DFT results

rhombohedral aluminum carbide, chromium on the aluminum site (4-fold site), 1 in 36 / TM / total spin magnetic moment of the cell 3 Bohr magnetons / maximum atom-resolved spin moment 2.331 Bohr magnetons
I4/mmm VNi3(101) on Ibam Ba2ZnAs2(110) / r²SCAN+rVV10 (remark: this method failed a lab check: work of separation) / work of separation W_sep 1.60 J/m2